Simulation summary

We ran r²SCAN on Ag5Si [Amm2] (+1% uniaxial strain along [100]) and found that its volume is 17 Å³ per atom.

We ran r2SCAN+U on MgMnSi2O6 [C2/c] and found that its rms displacement along one axis at 0 K (Mg) is 0.054 Å, its rms displacement along one axis at 0 K (Mn) is 0.043 Å, its rms displacement along one axis at 0 K (Si) is 0.041 Å and its rms displacement along one axis at 0 K (O) is 0.057 Å.

When cubic MoSCl [F-43m] is calculated with r²SCAN, the quadrupole coupling size (S) is 6.86 MHz, the highest NQR line (S) is 3.43 MHz, the field gradient Vzz (Cl) is -8.31 ×10²¹ V/m², the field gradient's asymmetry (Cl) is 0.00, the quadrupole coupling size (Cl) is 16.4 MHz and the highest NQR line (Cl) is 8.21 MHz.

We ran r2SCAN+U on WO(PO4) [P212121] and found that its other spins edge below the valence band top is 2.03 eV and its other spins edge above the conduction band bottom is 0.63 eV.

When the (0001) surface plane of calcite (calcium carbonate) (terminated by half a plane of Ca, with CO3 beneath, from the bulk band edges) is calculated with r²SCAN, the surface ionization energy is 5.8 eV.

We ran r²SCAN on trigonal SrCa2Al6C6 [P-3m1] and found that its net moment is 0.0 μB per atom.

When orthorhombic La3AsO7 [Cmcm] is calculated with r²SCAN, the mean Bader basin volume (La) is 18.3 Å³, the mean Bader basin volume (As) is 6.7 Å³ and the mean Bader basin volume (O) is 14.0 Å³.

We ran r2SCAN+rVV10 on rhombohedral CsRb2Cu3As2 [R-3m] and found that its distance to the next valence band is 0.00 eV.